Simulation summary

Ca<sub>3</sub>Cr<sub>2</sub>O<sub>12</sub>Ti<sub>3</sub> in Ia-3d, #230 by r²SCAN+U → effective mass of electrons 5.50 mₑ
InN<sub>3</sub>Sc<sub>2</sub> in Immm, #71 by PBEsol → calculated minimum direct energy gap 1.575 eV
In<sub>4</sub>LaY in F-43m, #216 by PBEsol → lowest Γ-point phonon frequency excluding acoustic modes (imaginary reported as negative) 36.78 cm-1, λ 0.441, electronic mean free path ℓ at 300 K 5.681 nm
Fm-3m TiN(100) on I4/m Ti4O5(001) by r²SCAN+rVV10 → W<sub>sep</sub> 3.00 J m⁻², shortest nearest-neighbor distance across the interface 2.04 Å, contact potential difference Φ(TiN) − Φ(Ti<sub>4</sub>O<sub>5</sub>) 0.749 eV
Cu<sub>2</sub>NiS<sub>3</sub> in Cc, #9 by r²SCAN → modulus of elasticity in shear 25.3 GPa, Young's modulus 69.4 GPa, Poisson's ratio σ 0.37, calculated density 4.61 g/cc, K 89.6 GPa, Ranganathan–Ostoja-Starzewski anisotropy index 0.93
BaBi<sub>2</sub>Ni<sub>2</sub> in C2/m, #12 by r²SCAN → average Bader volume of Ba 27.7 Å^3, average Bader volume of Ni 16.6 Å^3, average Bader volume of Bi 31.3 Å^3
K2NaInAs2 in Ibam by r²SCAN+rVV10 → axial strain ε<sub>a</sub> (%) at a volume strain of 1% 0.37, percent change in lattice parameter b per 1% change in volume 0.31, relative change in cell parameter c (%) for a relative volume change of 1% 0.32
CrPt12Cu3 in P4/mmm by r²SCAN → Fermi-level density of states 0.91 per eV per atom
F<sub>8</sub>InNa<sub>5</sub> in C2/m, #12 by PET-MAD-S 1.6 (machine-learned potential) → bulk modulus K 41 GPa
Ta6NbPt in Amm2 by r²SCAN → elastic stiffness constant C<sub>11</sub> 270 GPa, elastic stiffness constant C<sub>12</sub> 186 GPa, elastic stiffness constant C<sub>13</sub> 164 GPa, elastic stiffness constant C<sub>22</sub> 302 GPa, elastic stiffness constant C<sub>23</sub> 171 GPa, elastic stiffness constant C<sub>33</sub> 302 GPa
CsNaS<sub>2</sub>Zn in I-4m2, #119 by PBEsol → C<sub>13</sub> 15.50 GPa, C<sub>33</sub> 38.51 GPa, C<sub>44</sub> 11.82 GPa, VRH Poisson's ratio 0.268, aggregate compressional wave velocity V<sub>P</sub> 3.558 km s⁻¹, speed of sound (shear waves, polycrystal) 2.003 km s⁻¹
K2AmP4O12 in I-4 by r²SCAN → local magnetic moment on Am 6.31 μB
Ba<sub>2</sub>O<sub>6</sub>SrTe in R-3, #148, O self-interstitial (O<sub>i</sub>) by r²SCAN with HSE06 band edges → ZPL energy for hole capture by the -2 charge state 3.15 eV, lattice relaxation energy for hole capture by the -2 charge state 0.92 eV, mean phonon energy ħω for hole capture at q = -2 49 meV, HR factor S, lower limit (h⁺ capture, charge state -2) 18.7, peak emission energy E<sub>em</sub> for hole capture at charge -2 (if radiative) 2.23 eV
CoFeSi in Pnma, #62, at a pressure of 10 GPa by PBEsol+DMFT → calculated energy band gap 0.0 eV
Al<sub>12</sub>Sr in I4/mmm, #139 by r²SCAN → elastic stiffness constant C<sub>11</sub> 131 GPa, elastic stiffness constant C<sub>12</sub> 37.9 GPa, elastic stiffness constant C<sub>13</sub> 53.1 GPa, elastic stiffness constant C<sub>33</sub> 114 GPa, elastic stiffness constant C<sub>44</sub> 33.2 GPa, elastic stiffness constant C<sub>66</sub> 21.9 GPa
GePtSr<sub>2</sub> in Amm2, #38 by r²SCAN+rVV10 → bulk modulus K 48 GPa